Ag$_2$Al$_2$STe$_3$ (space group C2) was studied in OFR2, where its volume of the conventional unit cell equals 438.1 Å³, its number of atoms in the cell equals 16 and its volume per atom equals 27.38 Å³. the titanium vanadium germanide Ti$_2$VGe$_6$ (space group C222) was studied in r2SCAN-L, where its unit cell volume (18 atoms) equals 278.5 Å³ and its volume per atom equals 15.47 Å³. Within LDA, B2 YIn is found to have a volume of the unit cell of 48.92 Å³ and a number of atoms in the cell of 2. the indium gallium nitride InGaN$_2$ (space group R3m) was studied in PET-MAD-S 1.6 (machine-learned potential), where its volume of the conventional unit cell (hexagonal axes) equals 323.0 Å³ and its number of formula units Z equals 6. gamma-Mg$_2$SiO$_4$ was studied in OFR2, where its unit cell volume equals 523.2 Å³ and its number of formula units Z equals 8. Within LDA, Ti2S (space group P63/mmc) is found to have a cell volume of 90.70 Å³, a number of atoms in the cell of 6 and a volume per atom of 15.12 Å³. Within HISS, YNi$_4$Ga intermetallic (space group Cmmm) is found to have a conventional cell volume (12 atoms) of 164.5 Å³. CoAu$_3$ intermetallic (space group R-3m) was studied in r2SCAN, where its volume of the unit cell (hexagonal axes, Z = 3) equals 195.1 Å³.